{"formula": "V4ZnGeN2", "sg": "P-6m2", "xc": "DFT (r2SCAN)", "G [GPa]": 98.0, "Young's modulus E [GPa]": 237, "ν": 0.21, "theoretical density [g/cm^3]": 6.52, "K [GPa]": 135, "universal anisotropy index A^U": 0.04}
{"formula": "NaNbS2", "sg": "P63/mmc", "xc": "r2SCAN+rVV10", "G [GPa]": 57, "Young's modulus E [GPa]": 140}
{"formula": "Sc3ZrSn2N2", "sg": "P3m1", "xc": "DFT (r2SCAN)", "G [GPa]": 77.6, "Young's modulus E [GPa]": 192, "ν": 0.24, "theoretical density [g/cm^3]": 6.00, "K [GPa]": 123, "universal anisotropy index A^U": 0.05}
{"formula": "Au2SbP2", "sg": "C2/m", "xc": "DFT (r2SCAN)", "G [GPa]": 33.1, "Young's modulus E [GPa]": 87.7, "ν": 0.32, "theoretical density [g/cm^3]": 8.91, "K [GPa]": 81.8, "universal anisotropy index A^U": 1.8}
{"formula": "HfTi2CuN", "sg": "P4/mmm", "xc": "DFT (r2SCAN)", "G [GPa]": 92.4, "Young's modulus E [GPa]": 235, "ν": 0.27, "theoretical density [g/cm^3]": 8.10, "K [GPa]": 173}
{"formula": "ScRuAl3", "sg": "Pm-3m", "xc": "DFT (r2SCAN)", "G [GPa]": 80.1, "Young's modulus E [GPa]": 200, "ν": 0.25, "theoretical density [g/cm^3]": 4.67, "K [GPa]": 131, "universal anisotropy index A^U": 0.97}
{"formula": "RbSr2La2BiCu3O10", "sg": "P-1", "xc": "DFT (r2SCAN)", "G [GPa]": 41, "Young's modulus E [GPa]": 100}
{"formula": "SrCa2Cu2Ge2", "sg": "R-3m", "xc": "DFT (r2SCAN)", "G [GPa]": 28.4, "Young's modulus E [GPa]": 69.1, "ν": 0.22, "theoretical density [g/cm^3]": 4.44, "K [GPa]": 35.3, "universal anisotropy index A^U": 1.5}
{"formula": "ordered Ba0.5Sr0.5As", "sg": "Cm", "xc": "r2SCAN+rVV10", "G [GPa]": 21.2, "Young's modulus E [GPa]": 54.0, "ν": 0.27, "theoretical density [g/cm^3]": 5.04, "K [GPa]": 39.6, "universal anisotropy index A^U": 0.75}
{"formula": "TiZn", "sg": "Fd-3m", "xc": "DFT (r2SCAN)", "G [GPa]": 43, "Young's modulus E [GPa]": 115}
{"formula": "V2HF3", "sg": "Amm2", "xc": "DFT (r2SCAN)", "G [GPa]": 34, "Young's modulus E [GPa]": 91}
{"formula": "ScAu2In", "sg": "Fm-3m", "xc": "DFT (r2SCAN)", "G [GPa]": 25, "Young's modulus E [GPa]": 71}
{"formula": "Pd12Cu3Au", "sg": "P4/mmm", "xc": "DFT (r2SCAN)", "G [GPa]": 50.1, "Young's modulus E [GPa]": 137, "ν": 0.37, "theoretical density [g/cm^3]": 11.9, "K [GPa]": 179, "universal anisotropy index A^U": 1.1}
{"formula": "Ba2Ta2O7", "sg": "Cmcm", "xc": "DFT (r2SCAN)", "G [GPa]": 67, "Young's modulus E [GPa]": 167}
{"formula": "Li2BaSiTe4", "sg": "I-42m", "xc": "DFT (r2SCAN)", "G [GPa]": 15, "Young's modulus E [GPa]": 38}
{"formula": "Pd3Pt3Ag2", "sg": "C2/m", "xc": "DFT (r2SCAN)", "G [GPa]": 51.0, "Young's modulus E [GPa]": 140, "ν": 0.37, "theoretical density [g/cm^3]": 14.9, "K [GPa]": 186, "universal anisotropy index A^U": 1.5}
{"formula": "Ca2Al3Ge", "sg": "Pmm2", "xc": "DFT (r2SCAN)", "G [GPa]": 34.8, "Young's modulus E [GPa]": 84.2, "ν": 0.21, "theoretical density [g/cm^3]": 2.69, "K [GPa]": 41.7, "universal anisotropy index A^U": 1.0}
{"formula": "Sr2PdAuN", "sg": "P4/mmm", "xc": "DFT (r2SCAN)", "G [GPa]": 31.8, "Young's modulus E [GPa]": 82.4, "ν": 0.30, "theoretical density [g/cm^3]": 7.38, "K [GPa]": 65.1, "universal anisotropy index A^U": 0.61}
{"formula": "Ni4Si3", "sg": "I-43d", "xc": "DFT (r2SCAN)", "G [GPa]": 18, "Young's modulus E [GPa]": 51}
{"formula": "K2NiN2H2", "sg": "C2/m", "xc": "r2SCAN+rVV10", "G [GPa]": 11, "Young's modulus E [GPa]": 30}
{"formula": "LiZnIn3Bi4", "sg": "P-43m", "xc": "r2SCAN+rVV10", "G [GPa]": 19, "Young's modulus E [GPa]": 50}
{"formula": "TiNbFe4", "sg": "P-3m1", "xc": "DFT (r2SCAN)", "G [GPa]": 90.9, "Young's modulus E [GPa]": 228, "ν": 0.25, "theoretical density [g/cm^3]": 7.45, "K [GPa]": 154, "universal anisotropy index A^U": 0.12}
{"formula": "Rh3Pt5", "sg": "P4/mmm", "xc": "DFT (r2SCAN)", "G [GPa]": 101, "Young's modulus E [GPa]": 268, "ν": 0.33, "theoretical density [g/cm^3]": 18, "K [GPa]": 256, "universal anisotropy index A^U": 0.27}
{"formula": "MnCr2S4", "sg": "C2/m", "xc": "DFT (r2SCAN)", "G [GPa]": 45, "Young's modulus E [GPa]": 112}